Calculated properties

PBEsol+DMFT at 600 K with a fixed double counting, paramagnetic predicts that Co3GaSn2 (P6/mmm) (double counting: fixed, kelvin: 600) has a charge gap of the paramagnetic DMFT solution of 0.0 eV, a mass enhancement m*/m from DFT+DMFT of 1.9, a DMFT electronic specific heat coefficient per formula unit of 36.2 mJ/(mol K²), a largest long-lived local moment of the paramagnet along a single axis from dynamical mean-field theory of 0.5 μ_B and a largest single-axis instantaneous local moment from dynamical mean-field theory of 1.44 μ_B.
PBEsol+DMFT at 600 K, paramagnetic gives BiV2O6 (C2/m) (double counting: following, kelvin: 600) a charge gap of the paramagnetic DMFT solution of 0.0 eV, a mass enhancement m*/m from DFT+DMFT of 1.8, a DMFT electronic specific heat coefficient per formula unit of 22.6 mJ/(mol K²), a largest long-lived local moment of the paramagnet along a single axis from dynamical mean-field theory of 0.4 μ_B and a largest single-axis instantaneous local moment from dynamical mean-field theory of 1.50 μ_B.